First-principles data

MS2 run on c-boron arsenide finished: cell volume V = 108.8 Å³, number of atoms in the cell = 8
DFT (r2SCAN) run on orthorhombic B4MoTi3 (Amm2) finished: conventional cell volume (Z = 2) = 166.1 Å³, volume per atom = 10.38 Å³